DFT results

LiPdCu (space group Cmmm, orthorhombic) by PBE -> conventional cell volume 158.6 Å³, number of atoms in the cell 12
Al5Bi2As2Sb (space group R3m, rhombohedral) by PBEsol -> volume of the unit cell (hexagonal axes) 827.1 Å³, number of atoms in the cell 30
cubic CaZrO3 (space group Pm-3m) by BEEF-vdW -> unit cell volume (Z = 1) 71.35 Å³
Mg2In2Se2S3 (space group P-3m1, trigonal) by HSE06 -> volume of the unit cell 224.6 Å³, number of formula units Z 1, volume per atom 24.96 Å³
Zr2CoP (space group P21/m, monoclinic) by PBEsol -> volume of the conventional unit cell (Z = 2) 129.3 Å³
KLiTaNbO6 (space group F-43m, cubic) by PBEsol -> cell volume 496.4 Å³, number of formula units Z 4, volume per atom 12.41 Å³
Sn5SSe3Te (space group I4mm, tetragonal) by r²SCAN -> cell volume (20 atoms) 566.4 Å³
CaAg2Bi2 (space group P4/nmm) by r²SCAN -> volume of the conventional unit cell (10 atoms) 275.6 Å³
HfTi2C3 (space group P3m1, trigonal) by MS1 -> cell volume V (12 atoms) 157.0 Å³
Cu2Zr7O16 (space group Fddd, orthorhombic) by r²SCAN -> conventional cell volume (200 atoms) 2256 Å³
BP (space group P63/mmc, hexagonal) by PBE+D3 -> unit-cell volume 40.37 Å³, number of formula units Z 2
wurtzite LiF (space group P63mc, hexagonal) by PBEsol -> unit cell volume (Z = 2) 39.96 Å³, volume per atom 9.990 Å³